Simulation summary

When tetragonal Ni(BF₄)F in I-4 is calculated with r²SCAN+U (remark: the magnetic order is undecided), the net magnetization is 0.29 μB per atom.
When tetragonal Na₅NiO₂S in P4/mmm is calculated with DFT (r2SCAN), the net magnetization is 0.00 μB per atom.